Simulation summary

Formula & Space group & Method & Optical absorption edge at 1 μm⁻¹ (direct transitions only) [eV] & Calculated onset–gap separation (E$_{onset}$ − E$_{gap}$) [eV] & Optical absorption edge at 10 μm⁻¹ (direct transitions only) [eV] & Direct absorption coefficient at 589 nm [per μm] & Ideal solar conversion efficiency of a 0.5 micron thick PV cell without phonon-assisted absorption [%] \\
\hline
Cs$_{2}$MnP$_{2}$O$_{7}$ & Pnma, No. 62 & r²SCAN+U shifted to the HSE06 gap & 6.13 & 1.11 & 7.64 & 0.00 & 0.0 \\
SrNiF$_{4}$ & I4/mcm, No. 140 & r²SCAN+U shifted to the HSE06 gap & 5.13 & 0.19 & 6.59 & 0.00 & 0.0 \\
C20H28CoN4O12 & P-1 & r²SCAN+rVV10 shifted to the HSE06 gap & 3.96 & 0.20 & 4.02 & 0.00 & 0.1 \\
C$_{12}$H$_{10}$CrO$_{3}$S & P2$_{1}$, No. 4 & r²SCAN+rVV10 shifted to the HSE06 gap & 4.12 & 0.01 & 4.18 & 0.00 & 0.0 \\